{"compound": "Sr3CdS4", "space_group": "Pm-3m, no. 221", "method": "SevenNet-l3i5+D3(BJ) (machine-learned potential)", "remark": "without LO-TO splitting", "ω_max(Γ) [1/cm]": 238}